Calculated properties

When Hf2(PO4)2(SeO4) in Cc is calculated with r2SCAN, the E(VB) − E(VB−1) is 0.07 eV.
We ran r2SCAN on Al2GaRh3 in P4/mmm, #123 and found that its bare intraband plasma frequency ħω_p is 4.88 eV, its smallest eigenvalue of the unscreened plasma frequency tensor is 4.68 eV, its lowest plasmon energy is 19.92 eV, its solar absorptance at zero transmittance is 48 %, its luminous transmittance of a 10 nm thick film is 33 % and its hyperbolic spectral bandwidth Δ(ħω) is 0.00 eV.